Task: estimate the PBEsol result for CdPbSeTe (space group P3m1).
Answer: unit cell volume (Z = 1) 145.6 Å³

Task: estimate the PET-OMat-S+D3(BJ) (machine-learned potential) result for Lu₂O₂S (space group P-3m1).
Answer: unit cell volume 75.00 Å³ and number of atoms in the cell 5

Task: estimate the optB86b-vdW result for Tl₂Te₃ (space group Cc).
Answer: unit cell volume 694.2 Å³, number of formula units Z 4 and volume per atom 34.71 Å³

Task: estimate the rev-vdW-DF2 result for TiNbSb (space group I4/mmm).
Answer: cell volume V 236.5 Å³ and number of formula units Z 4

Q: What does EAM (force field) give for hexagonal close-packed Mg?
A: The unit cell volume (2 atoms) is 46.19 Å³.

Q: What does r²SCAN+D4 give for La₃LuO₆ (space group Cm)?
A: The cell volume V is 308.8 Å³, the number of formula units Z is 2 and the volume per atom is 15.44 Å³.

Q: What does r²SCAN+U give for PdCr₂F₈ (space group P-1)?
A: The unit cell volume (Z = 1) is 145.4 Å³ and the volume per atom is 13.22 Å³.

Task: estimate the MS0 result for CdAl2SeTe3 (space group P1).
Answer: unit-cell volume (Z = 1) 220.1 Å³ and volume per atom 31.45 Å³

Task: estimate the r²SCAN result for PdPt₃Pb₄ (space group P2₁/m).
Answer: volume of the conventional unit cell 342.7 Å³ and number of atoms in the cell 16

Q: What does r²SCAN give for NaZr₄Te₈ (space group R-3m)?
A: The cell volume V (hexagonal axes, Z = 3) is 1312 Å³.

Task: estimate the r²SCAN result for ZrTiGa₂ (space group P4/mmm).
Answer: conventional cell volume 68.84 Å³, number of formula units Z 1 and volume per atom 17.21 Å³

Task: estimate the r²SCAN result for Co6S7 (space group R3m).
Answer: volume of the conventional unit cell (hexagonal axes, Z = 3) 643.9 Å³

Q: What does r²SCAN give for ScTiRhPd (space group F-43m)?
A: The unit cell volume (Z = 4) is 258.9 Å³ and the volume per atom is 16.18 Å³.

Task: estimate the BLYP result for Zr₂VMo₂ (space group R-3m).
Answer: cell volume (hexagonal axes) 276.6 Å³ and number of atoms in the cell 15

Q: What does PET-OMat-S (machine-learned potential) give for Fe7Sn4 (space group P-6m2)?
A: The volume of the conventional unit cell is 172.2 Å³, the number of formula units Z is 1 and the volume per atom is 15.65 Å³.

Task: estimate the PBE result for Li₅BrCl₄ (space group I4/m).
Answer: unit cell volume 357.4 Å³ and number of atoms in the cell 20

Task: estimate the MACE-MPA-0 (machine-learned potential) result for CdZn₄S₄Te (space group R3m).
Answer: unit cell volume (hexagonal axes) 694.1 Å³, number of formula units Z 3 and volume per atom 23.14 Å³

Q: What does SevenNet-l3i5 (machine-learned potential) give for Pb2Zn2S3Te (space group R3m)?
A: The unit cell volume (hexagonal axes) is 684.8 Å³, the number of formula units Z is 3 and the volume per atom is 28.53 Å³.

Q: What does r²SCAN give for α-CeC₂?
A: The unit cell volume is 93.90 Å³ and the number of atoms in the cell is 6.

Q: What does MACE-MPA-0 (machine-learned potential) give for Fe₂TlTe₃ (space group Cmcm)?
A: The unit-cell volume is 678.0 Å³ and the number of atoms in the cell is 24.

Task: estimate the BEEF-vdW result for HfZr₂W₃N₆ (space group P3).
Answer: unit cell volume (Z = 1) 142.0 Å³

Q: What does r²SCAN+rVV10 give for MnVW₄Se₁₂ (space group P1)?
A: The unit cell volume (Z = 1) is 376.4 Å³.

Task: estimate the r²SCAN result for Y₂Au₂Zn (space group Cmmm).
Answer: cell volume V 224.5 Å³, number of atoms in the cell 10 and volume per atom 22.45 Å³

Task: estimate the PBEsol result for Ag3TaSSe3 (space group R3m).
Answer: volume of the conventional unit cell (hexagonal axes, Z = 3) 669.0 Å³